tetragonal RbAgCl2 (P4/mmm) was studied in GGA-PBEsol, where its unit cell volume equals 108.2 Å³ and its number of formula units Z equals 1.

Within GGA-PBEsol, orthorhombic Ti2Pb (Cmcm) is found to have a unit cell volume (12 atoms) of 222.6 Å³.

Within GGA-PBEsol, orthorhombic BaSrZr2O6 (Imm2) is found to have a unit cell volume of 283.5 Å³ and a number of formula units Z of 2.

Within rev-vdW-DF2, keutschite (AgCu2AsS4) is found to have a unit cell volume (Z = 2) of 321.4 Å³ and a volume per atom of 20.09 Å³.

orthorhombic Ba3Si (Pnma) was studied in r2SCAN+rVV10, where its unit cell volume equals 704.8 Å³ and its number of atoms in the cell equals 16.

Li3MoO3F3 (R3) was studied in r²SCAN, where its unit cell volume (hexagonal axes, Z = 3) equals 305.1 Å³ and its volume per atom equals 10.17 Å³.

Within r²SCAN, monoclinic Cu3ScIn2O6 (C2/m) is found to have a unit cell volume of 323.7 Å³ and a number of atoms in the cell of 24.

Within PBE0, A15 trimolybdenum silicide (Pm-3n) is found to have a unit cell volume of 114.4 Å³ and a number of atoms in the cell of 8.

Within EAM (force field), tetragonal Ag4Cu (P4/mmm) is found to have a unit cell volume (10 atoms) of 160.4 Å³ and a volume per atom of 16.04 Å³.

monoclinic Pb6OSe5 (C2/m) was studied in DFT-LDA, where its unit cell volume equals 615.7 Å³ and its number of formula units Z equals 2.

Within GGA-PBEsol, hexagonal Ni6MoSi6 (P6/mmm) is found to have a unit cell volume (Z = 1) of 150.0 Å³.

Within r2SCAN+rVV10, monoclinic Zr2SnS6 (C2/m) is found to have a unit cell volume of 416.1 Å³ and a number of atoms in the cell of 18.